Computed values

BaAgAuGeS4 in C2
functional: r²SCAN+rVV10 and r²SCAN
hole Frohlich coupling: 1.34
hole polaron binding: 27 meV
hole polaron mass: 0.56 m_e
mean longitudinal polar phonon: 20 meV